Calculated properties

## ordered NiGe0.5Si0.5 (#11), neutral Ge vacancy, Ge-rich conditions
DFT-r2SCAN results
unrelaxed formation energy E_f: 1.68 eV
net moment change: 0.0 μB

## Ge3 Pr2 Zn6 (#189), neutral Pr vacancy, Pr-rich conditions
DFT-r2SCAN results
unrelaxed formation energy E_f: 3.56 eV

## WO3 (tungsten trioxide) (#113), neutral O vacancy, Wyckoff position 4e at (0.24, 0.74, 0.51), O-rich limit
DFT-r2SCAN results
unrelaxed formation energy E_f: 6.10 eV
net moment change: 0.0 μB

## Ag1 Ca2 Fe1 O3 Se1 (#129), neutral Se vacancy, Se-rich conditions
DFT-r2SCAN results
remark: Another defect let the crystal relax to a form that is 8 meV per atom lower, so the crystal is unstable at 0 K, and these numbers are for the undistorted form
unrelaxed formation energy E_f: 2.64 eV
net moment change: 0.0 μB

## K2Ta3Cl9 (C2/m), neutral K vacancy, K-rich
r²SCAN+rVV10 results
unrelaxed formation energy E_f: 3.48 eV
net moment change: 0.9 μB

## 2H-molybdenum diselenide (#194), neutral Se vacancy, Se-rich conditions
r²SCAN+rVV10 results
unrelaxed formation energy E_f: 3.22 eV
net moment change: 0.0 μB

## Al5 Co6 Fe1 (#65), neutral Co vacancy, Wyck. 8n, frac. coords [0, 0.17, 0.25], μ at the Co-rich limit
DFT-r2SCAN results
unrelaxed formation energy E_f: 1.63 eV
net moment change: 1.1 μB

## F6 Mg1 Pd1 Zn1 (#163), neutral Mg vacancy, Mg-rich conditions
DFT-r2SCAN results
unrelaxed formation energy E_f: 11.67 eV
net moment change: 2 μB